DFT results

At the r²SCAN level, ordered ZnTe₀.₂₅Se₀.₇₅ [P4̄3m] shows a mean static permittivity of 9.8, a mean polar phonon of 29 meV and a mean phonon of 18 meV. At the r²SCAN level, HgCd3Se4 [P-43m] shows a mean static permittivity of 13.1, a mean polar phonon of 18 meV and a mean phonon of 15 meV.